Calculated properties

When orthorhombic Pd-Pt compound Pd$_{2}$Pt in Immm is calculated with r2SCAN, intrinsic part, bands filled at 300 K, the r²SCAN intrinsic SHC for a spin current polarized along its flow direction is 558 ħ/e S/cm and the spin Hall conductivity (r2SCAN) is 1261 ħ/e S/cm.